Computed values

Q: What does r2SCAN with HSE06 band edges give for the point defect $\mathrm{Mg_{i}}$ in t-zirconium(IV) oxide (remark: further charges may be stable)?
A: The transition level above valence band (+2/+1) is 5.02 eV and the transition level below conduction band (+2/+1) is 0.69 eV.